Calculated properties

At the PBEsol+DMFT at 600 K level, LiCrO3 (R3c, No. 161) (double counting: following, bands: pbesol, kelvin: 600) shows a magnetic-ion contribution to the states at the poorer edge of the DMFT gap (0 if there is no gap or a wide band sets it) of 0.00 %.

According to r2SCAN, Mg3Ni7As4 (C2/m) has a C_abs/V of a small sphere in water (400–700 nm) of 18 μm²/μm³ and a C_abs/V of a small sphere in water (700–1350 nm) of 6.9 μm²/μm³.